First-principles data

## Al4Pd4Mg5 in No. 87
r2SCAN results
real permittivity ε′ at 633 nm: -13
imaginary part of the relative permittivity at 633 nm: 17

## CoNa3K3Br8 in No. 166
r2SCAN+U+rVV10 results
energy above the convex hull: 34 meV/atom
density: 3.18 g/cc

## Cr2ZnC in P63/mmc
r2SCAN results
DOS at the Fermi level: 0.51 per eV per atom

## Ba3Ca2Si2N6 in C2/c, holes
HSE06 with spin–orbit coupling results
Seebeck coefficient α for a doping density of 1e+18/cm³ at 600 K: 678 μV/K
Seebeck coefficient α for a doping density of 1e+19/cm³ at 600 K: 480 μV/K
Seebeck coefficient α for a doping density of 1e+20/cm³ at 600 K: 284 μV/K
Seebeck coefficient α for a doping density of 1e+21/cm³ at 600 K: 111 μV/K

## Be5Te3Se2 in No. 119
r2SCAN results
density: 4.77 g/cc
energy above the lowest-energy combination of other phases: 34 meV/atom
atomisation energy per atom: 3.71 eV atom⁻¹

## KRb3S2 in No. 115, S-site P (PS), 1/8 substitution
PBEsol results
net spin magnetization integrated over the cell: 1 μ_B
highest spin moment of any atom: 0.709 μ_B

## WZn2MgN4 in No. 121
HSE06 results
calculated lowest direct bandgap: 3.599 eV

## Gd4GeO8 in No. 62, at a temperature of 300 K
r2SCAN results
grain-interior phonon thermal conductivity parallel to a at 100 nm grain size: 1.6 W/(m·K)
lattice thermal conductivity along the b axis within a single 100 nm grain: 2.5 W/(m·K)
phonon thermal conductivity in the c direction inside one 100 nm grain: 2.7 W/(m·K)

## Y3ScAl4 in P4/mmm, (001) surface, ending in Al over Y, Al, Y, Al and Sc and, on the other side, ending in Y over Al and Sc
r2SCAN results
avg. surface energy γs: 1.46 J/m2
azimuthally averaged mean surface stress (tensile > 0): 0.7 N/m

## Sn6Fe4La in No. 121
r2SCAN results
on-site magnetic moment m_La: -0.06 μ_B
on-site magnetic moment m_Fe: 2.62 μ_B

## NbVPt2 in Cmmm
r2SCAN results
net spin moment: 0.00 μB/atom

## Au6Ag2Mg in No. 12
r2SCAN results
absorption cross section per unit volume of a small sphere in water from 400 to 700 nm: 31 μm²/μm³
absorption cross section per unit volume of a small sphere in water from 700 to 1350 nm: 1.5 μm²/μm³

## Zn2HgS2Se in No. 160, S-site P (PS) (next to 4 Zn), 1/8 substitution
revM11 results
remark: doubtful
calculated largest eigenvalue gap in the neighborhood of the Fermi level: 2.371 eV
net spin magnetization integrated over the cell: 0.000 μ_B
highest spin moment of any atom: 0.000 μ_B

## Sn2Au3Ge2 in No. 12
r2SCAN results
elastic stiffness constant C44: 35.3 GPa
elastic stiffness constant C55: 9.4 GPa
elastic stiffness constant C66: 9.5 GPa
elastic stiffness constant C15: 9.2 GPa
elastic stiffness constant C25: -3.3 GPa
elastic stiffness constant C35: -3.2 GPa

## hexagonal lanthanum(III) oxide in No. 164, diffusion of the Al_La-V_La complex, q = -3
HSE06 results
remark: The lowest form's or the saddle's largest moves, in the smaller cell and then in HSE06, add up to over 0.8 Å, so HSE06's value is less sure
migration barrier in the (0 0 1) plane: 1.51 eV
highest transition-state energy among solute hops: 1.36 eV

## AlBiBa2S5 in No. 36
HSE06 results
calculated band gap Eg: 2.77 eV